DFT results

Sr6Si2NF in #225; r2SCAN+rVV10; mean Bader charge (Sr) 1.31 e; mean Bader charge (Si) -2.49 e; mean Bader charge (N) -1.99 e; mean Bader charge (F) -0.92 e
Ca2NiAl4Ge2 in #139; r2SCAN; mean Bader charge (Ca) 1.32 e; mean Bader charge (Ni) -4.06 e; mean Bader charge (Al) 1.55 e; mean Bader charge (Ge) -2.38 e
AgZn2In2 in #127; r2SCAN; mean Bader charge (Ag) -0.31 e; mean Bader charge (Zn) -0.07 e; mean Bader charge (In) 0.23 e
ZrTiSe in #129; r2SCAN; mean Bader charge (Zr) 0.89 e; mean Bader charge (Ti) 0.40 e; mean Bader charge (Se) -1.29 e